First-principles data

## CaNiSi2 (P63/mmc), (11-20) surface, 9.6 Å film
DFT (LDA) results
remark: doubtful: it includes the strain energy of another functional's geometry
E_surf: 1.36 J m-2

## hcp Ti, (0001) surface plane, outermost layer Ti, subsurface Ti
DFT (r2SCAN) results
E_surf: 2.20 J m-2
observed: Ti (P63/mmc): mean surface energy = 1.7 J/m²